First-principles data

According to r2SCAN+rVV10 with HSE06 band edges, Pm-3m CsPbCl3(100) on I-4 ZnGa2Se4(001), fit 2 has a valence band offset ΔEv (positive if lower in ZnGa2Se4) of 0.155 eV and a conduction band offset ΔEc (positive if lower in ZnGa2Se4) of -0.721 eV.
According to r2SCAN+rVV10 with HSE06 band edges, rhombohedral CdCN2(01-12)/cubic C(100) has a valence band offset ΔEv (positive if lower in C) of -0.26 eV and a conduction band offset ΔEc (positive if lower in C) of -1.96 eV.
At the r2SCAN+rVV10 with HSE06 band edges level, orthorhombic MoO3(100)/half-Heusler VFeSb(110) shows a valence band offset ΔEv (positive if lower in VFeSb) of -2.50 eV and a conduction band offset ΔEc (positive if lower in VFeSb) of -0.742 eV.
According to r2SCAN+rVV10 with HSE06 band edges, tetragonal CdSnP2(110)/tetragonal CuGaTe2(110) (remark: not checked against measurements) has a valence band offset ΔEv (positive if lower in CuGaTe2) of -0.54 eV and a conduction band offset ΔEc (positive if lower in CuGaTe2) of -0.54 eV.